First-principles data

formula; space group; measured; theory; molar heat capacity Cp at room temperature using the PBEsol functional [J/(mol K)]
Heusler LiPd2Ga; -; -; PBEsol, quasi-harmonic to first order, at constant pressure, with the electrons' part, if any; 94.0
ZrTa; P4/nmm, no. 129; -; PBEsol, quasi-harmonic to first order, at constant pressure; 50.8
ZrRuSi3; I4mm, no. 107; -; PBEsol, quasi-harmonic to first order, at constant pressure, with the electrons' part, if any; 113.0
Ba4Ag3; I-43d; -; PBEsol, quasi-harmonic to first order, at constant pressure, with the electrons' part, if any; 182.0
Na2TmTl5; P4/mmm, no. 123; -; PBEsol, quasi-harmonic to first order, at constant pressure; 209.6
KW2O6; P4/mmm, no. 123; -; PBEsol, quasi-harmonic to first order, at constant pressure, with the electrons' part, if any; 173.7
EuTiNb2N4; P-3m1, no. 164; -; PBEsol, quasi-harmonic to first order, at constant pressure; 156.8
KBa2BiO; P4/mmm, no. 123; -; PBEsol, quasi-harmonic to first order, at constant pressure; 126.5
Heusler LuNi2Sn; Fm-3m, no. 225; -; PBEsol, quasi-harmonic to first order, at constant pressure, with the electrons' part, if any; 101.6
Os3Ge7; Im-3m, no. 229; -; PBEsol, quasi-harmonic to first order, at constant pressure, with the electrons' part, if any; 242
Ti2CN; R-3m, no. 166; -; PBEsol, quasi-harmonic to first order, at constant pressure; 72.4
PrBr3; P63/m; heat capacity = 101.7 J/(mol K) (298.15 K); PBEsol, quasi-harmonic to first order, at constant pressure; 99.6
Lu3PS3; Pm-3m, no. 221; -; PBEsol, quasi-harmonic to first order, at constant pressure, with the electrons' part, if any; 163.8
Y5S4; R-3m, no. 166; -; PBEsol, quasi-harmonic to first order, at constant pressure; 214.2
D023 HfAl3; I4/mmm, no. 139; -; PBEsol, quasi-harmonic to first order, at constant pressure; 92.0
Re3C; P6_3/mmc, no. 194; -; PBEsol, quasi-harmonic to first order, at constant pressure, with the electrons' part, if any; 87.6
LaNiSb; P6_3/mmc, no. 194; -; PBEsol, quasi-harmonic to first order, at constant pressure, with the electrons' part, if any; 74.1
KAl(CO3)2; R-3, no. 148; -; PBEsol, quasi-harmonic to first order, at constant pressure, with the electrons' part, if any; 154
Ca3Au3SnAs2; P-62m; -; PBEsol, quasi-harmonic to first order, at constant pressure; 226.8
Ag6ZnGa; Fm-3m, no. 225; -; PBEsol, quasi-harmonic to first order, at constant pressure; 205.6
Hf6Al7; R-3m, no. 166; -; PBEsol, quasi-harmonic to first order, at constant pressure, with the electrons' part, if any; 303
PmDyHg2; Fm-3m, no. 225; -; PBEsol, quasi-harmonic to first order, at constant pressure, with the electrons' part, if any; 104.4
rock salt ZrN; Fm-3m, no. 225; heat capacity = 40.44 J/(mol K) (298.15 K); PBEsol, quasi-harmonic to first order, at constant pressure, with the electrons' part, if any; 40.4
Sc3B2N3; Cmmm; -; PBEsol, quasi-harmonic to first order, at constant pressure, with the electrons' part, if any; 139.2
NbNi5Ga4; P-3m1, no. 164; -; PBEsol, quasi-harmonic to first order, at constant pressure, with the electrons' part, if any; 246
LaPdGe; Pnma, no. 62; -; PBEsol, quasi-harmonic to first order, at constant pressure, with the electrons' part, if any; 76.5
B3 MgSe; -; MgSe (rock salt, Fm-3m): heat capacity = 47.98 J/(mol K) (298 K); PBEsol, quasi-harmonic to first order, at constant pressure, with the electrons' part, if any; 46.2
Cs2NbPb2Sn3; Cmcm; -; PBEsol, quasi-harmonic to first order, at constant pressure; 202.4
YIn2; Imma, no. 74; -; PBEsol, quasi-harmonic to first order, at constant pressure, with the electrons' part, if any; 75.9
CeRuC2; Cmcm, no. 63; -; PBEsol, quasi-harmonic to first order, at constant pressure; 79.6
Be2SiC2; P4_2/nmc, no. 137; -; PBEsol, quasi-harmonic to first order, at constant pressure, with the electrons' part, if any; 69.5
K6Ba3P4; R3m, no. 160; -; PBEsol, quasi-harmonic to first order, at constant pressure, with the electrons' part, if any; 326